Compound & Space group & Theory & Remark & Result \\
\hline
Au$_2$Cl$_2$CsF$_4$Rb & Cm & DFT-PBEsol & - & unit-cell volume 513.8 Å³; number of formula units Z 2; volume per atom 25.69 Å³ \\
GeO$_8$Si$_2$Sn & C2 & DFT (LDA) & - & unit-cell volume 330.7 Å³; number of atoms in the cell 24 \\
B$_2$MnNdO$_8$ & P$\bar{1}$ & r2SCAN+rVV10 & - & unit-cell volume (24 atoms) 310.3 Å³ \\
Bi$_4$SbY$_5$ & I4/m & DFT-r2SCAN & - & unit-cell volume (Z = 2) 624.6 Å³ \\
cesium rubidium thallium antimonide CsRbTlSb & Imm2 & DFT-r2SCAN & - & unit-cell volume (Z = 2) 350.7 Å³ \\
YGa2InN4 & P2/m & DFT-r2SCAN & - & unit-cell volume (Z = 1) 92.14 Å³ \\
rubidium palladium oxide Rb$_2$PdO$_2$ & Immm & DFT-r2SCAN & - & unit-cell volume 189.7 Å³; number of atoms in the cell 10 \\
O$_{10}$P$_3$Pb$_2$ & Cm & MACE-MPA-0 (machine-learned potential) & - & unit-cell volume (30 atoms) 438.1 Å³ \\
Ga$_4$GeS$_4$Si & P3m1 & r2SCAN+D4 & - & unit-cell volume (10 atoms) 217.2 Å³ \\
rutile WO2 & P42/mnm & DFT-PBEsol & - & unit-cell volume 66.01 Å³; number of atoms in the cell 6 \\
Ge$_2$Si$_4$V$_2$W & C222 & PET-MAD-S 1.6 (machine-learned potential) & - & unit-cell volume (Z = 2) 240.0 Å³; volume per atom 13.33 Å³ \\
yttrium scandium nitride YSc$_2$N$_3$ & C2/m & DFT-PBE & - & unit-cell volume (24 atoms) 302.1 Å³; volume per atom 12.59 Å³ \\
orthorhombic PtSi & - & MACE-MPA-0 (machine-learned potential) & - & unit-cell volume (Z = 4) 121.4 Å³ \\
yttrium carbide Y$_4$C$_7$ & P2$_1$/c & DFT-HSE06 & - & unit-cell volume 632.3 Å³; number of formula units Z 4 \\
Heusler Ag$_2$LiSn & - & LAK & - & unit-cell volume (Z = 4) 317.3 Å³ \\
C$_2$Hf$_2$SiZr$_2$ & Cmcm & DFT-r2SCAN & - & unit-cell volume 442.4 Å³; number of atoms in the cell 28 \\
ClNOY$_2$ & P3m1 & SevenNet-l3i5 (machine-learned potential) & - & unit-cell volume (Z = 1) 90.55 Å³; volume per atom 18.11 Å³ \\
hafnium tungsten sulfide HfWS$_4$ & P2$_1$ & DFT-PBEsol & - & unit-cell volume (12 atoms) 207.3 Å³; volume per atom 17.27 Å³ \\
Ni & Im$\bar{3}$m & WC & - & unit-cell volume (2 atoms) 20.98 Å³ \\
Cu4GeO4 & Pcca & DFT-r2SCAN & - & unit-cell volume 400.0 Å³; number of atoms in the cell 36 \\
BaZnF4 & Cmc21 & r2SCAN+rVV10 & - & unit-cell volume 347.5 Å³; number of formula units Z 4 \\
yttrium chromium oxide YCrO$_3$ & Pnma & DFT-PBEsol & not the ground state & unit-cell volume 215.1 Å³; number of atoms in the cell 20; volume per atom 10.75 Å³ \\
vacancy-ordered double perovskite Cl$_6$Cs$_2$Sn & - & DFT-r2SCAN & - & unit-cell volume (Z = 4) 1144 Å³ \\
ordered In$_{0.75}$Ga$_{0.25}$Sb & P$\bar{4}$3m & PET-OMat-S+D3(BJ) (machine-learned potential) & - & unit-cell volume (8 atoms) 267.5 Å³; volume per atom 33.44 Å³ \\
rhombohedral Al$_4$C$_3$ & - & r2SCAN+rVV10 & - & unit-cell volume (hexagonal axes) 239.2 Å³; number of formula units Z 3 \\
cadmium indium sulfide CdIn$_2$S$_4$ & R3m & PET-OMAD-S+D3(BJ) (machine-learned potential) & - & unit-cell volume (hexagonal axes) 487.4 Å³; number of atoms in the cell 21; volume per atom 23.21 Å³ \\
NbWMoSe6 & Cm & r2SCAN+D3(BJ) & - & unit-cell volume 374.9 Å³; number of formula units Z 2; volume per atom 20.83 Å³ \\
zirconium titanium nitride ZrTi$_2$N$_3$ & P4/nmm & DFT-HSE06 & - & unit-cell volume (Z = 2) 123.4 Å³; volume per atom 10.29 Å³ \\
Al3BAs4 & P-43m & DFT (LDA) & - & unit-cell volume (8 atoms) 158.7 Å³; volume per atom 19.84 Å³ \\
VPt & P4/mmm & DFT (LDA) & - & unit-cell volume (Z = 1) 26.94 Å³; volume per atom 13.47 Å³ \\
NaPd3H2 & P4/mmm & DFT-r2SCAN & - & unit-cell volume (6 atoms) 67.68 Å³; volume per atom 11.28 Å³ \\
CaGeSe$_2$ & Pm & r2SCAN+rVV10 & - & unit-cell volume 100.2 Å³; number of atoms in the cell 4 \\